First-principles data

[r2SCAN+U] BaCo2(PO4)2 (R-3): mean force-constant self-term for Ba = 70 N/m, mean force-constant self-term for Co = 184 N/m, mean force-constant self-term for P = 974 N/m, mean force-constant self-term for O = 322 N/m
[r2SCAN meta-GGA] CeGdPt6 (P4/mmm, no. 123): Vzz at the Gd nucleus = 0.36 ×10²¹ V/m², EFG asymmetry (Gd) = 0.00, Gd quadrupolar coupling magnitude = 11.2 MHz, maximum gadolinium nuclear quadrupole resonance (NQR) frequency = 5.60 MHz
[r2SCAN meta-GGA] Pt3Sb2 (P-3m1, no. 164), 121Sb Mössbauer effect: Sb isomer shift δ (vs. InSb) = -0.36 mm/s, eQV_zz(Sb) = -7.00 mm/s, Vzz at the Sb nucleus = 16.0 ×10²¹ V/m², EFG asymmetry (Sb) = 0.00
[r2SCAN meta-GGA] Ge2ClF4 (P1, no. 1): hole effective mass at 18° from the b axis = 2.7 m0, valence-band hole effective mass at an angle of 15° to c = 7.8 m0, hole mass 16° off the bc-plane normal = 31 m0
[r2SCAN+rVV10] Ta0.73Ti0.17Si0.1O2.365 glass (remark: a learned potential made the glass): 300 K min. thermal conductivity (Cahill-Pohl) = 0.83 W/(m·K), Cahill–Pohl κ_min in the high-temperature limit = 0.91 W/(m·K), longitudinal sound velocity = 4.39 km s⁻¹, transverse acoustic velocity = 2.42 km s⁻¹
[HSE06 + SOC] BaPdSi (P213), electrons: Seebeck coefficient α for a doping density of 1e+18/cm³ at 600 K = 16 μV/K, Seebeck coefficient α for a doping density of 1e+19/cm³ at 600 K = 16 μV/K, Seebeck coefficient α for a doping density of 1e+20/cm³ at 600 K = 15 μV/K, Seebeck coefficient α for a doping density of 1e+21/cm³ at 600 K = 11 μV/K
[HSE06 hybrid DFT] C24H24CoN6O4 (P-1, no. 2): computed smallest direct gap = 3.80 eV
[r2SCAN meta-GGA] HfCrRuAl (F-43m, no. 216), (111) biaxial strain, ε∥ = +2.4%, ε⊥ = 0: average nearest-neighbor distance = 2.711 angstrom, d_min(Ru–first shell) = 2.702 angstrom, distance from Ru to its farthest first-shell neighbor = 2.782 angstrom
[r2SCAN meta-GGA] Sc6Cu2Ga (Immm): formation energy per atom = -0.28 eV per atom
[HSE06 hybrid DFT] Na2MgMnCl6 (R3): computed E_gap = 5.67 eV
[SevenNet-l3i5 (machine-learned potential)] tetragonal SrTiO3 (I4/mcm), Si substituting for O (4-fold site), 1 in 24: energy of substitution = 8.99 eV
[r2SCAN+rVV10 with HSE06 band edges] arsenic triselenide (010)/lanthanum yttrium oxide (001) stack: valence band lineup (As2Se3 measured from LaYO3) = 1.09 eV, conduction band lineup (As2Se3 measured from LaYO3) = -3.30 eV